First-principles data

crystal; space group; method; remark; result
monoclinic Y-Zr-Bi compound Y5ZrBi6; #12; r2SCAN+rVV10; -; "yttrium 4d density of states at the Fermi energy per eV per yttrium atom 0.30; zirconium 4d density of states at the Fermi energy per eV per zirconium atom 0.94; bismuth 6s density of states at the Fermi energy per eV per bismuth atom 0.002; bismuth 6p density of states at the Fermi energy per eV per bismuth atom 0.086"
rhombohedral HgSbAs; #160; PET-OMat-S (machine-learned potential); "doubtful: it relaxed to a cell whose proportions differ from the given one's by over 8%; without LO-TO splitting"; highest Γ-point phonon frequency 229 1/cm
tetragonal Sr-Pd-In compound SrPdIn3; #107; r²SCAN; -; "average Bader charge of Sr 1.41 e; average Bader charge of Pd -1.03 e; average Bader charge of In -0.13 e"
ScZr4In5; P4/mmm; r²SCAN; -; average volume per atom 22.0 Å3/atom